Calculated properties

compound  symmetry  functional  density [g/cm³]  energy above competing phases [meV/atom]  cohesive energy [eV/atom]
B₂BeO₈Sn₄  P4̄  DFT (r2SCAN)  4.47  143  5.33